Simulation summary

[PBEsol+DMFT] Mn3HgS2Te2 (R3m) (remark: not the ground state): maximum long-time d-shell magnetic moment in the paramagnetic phase = 4.562 μ_B, maximum instantaneous local moment of a d shell = 4.601 μ_B
[DFT (r2SCAN)] Al8Fe4Ca (I4/mmm): computed E_gap = 0.00 eV